{"compound": "monoclinic CaF4Mg", "space_group": "C2/c", "method": "diffusion Monte Carlo on cohesion (with LDA's fixed nodes, against r2SCAN)", "DMC correction to E_coh [eV per atom]": -0.08}
{"compound": "tetragonal Al2Se4Zn", "space_group": "P-42c", "method": "diffusion Monte Carlo on cohesion (with LDA's fixed nodes, against r2SCAN)", "DMC correction to E_coh [eV per atom]": -0.06}
{"compound": "monoclinic Cl2Se2Zr", "space_group": "C2/m", "method": "diffusion Monte Carlo on cohesion (with LDA's fixed nodes, against r2SCAN+rVV10)", "DMC correction to E_coh [eV per atom]": -0.15}